Simulation summary

NaAu(NO3)4 in No. 14; r2SCAN meta-GGA; electrons per atom (filled shells, Au 5d): 8.9; band centre from the valence band top (filled shells, Au 5d): -3.27 eV; electrons per atom (filled shells, N 2p): 1.8; band centre from the valence band top (filled shells, N 2p): -7.60 eV; electrons per atom (filled shells, O 2p): 4.4; band centre from the valence band top (filled shells, O 2p): -3.15 eV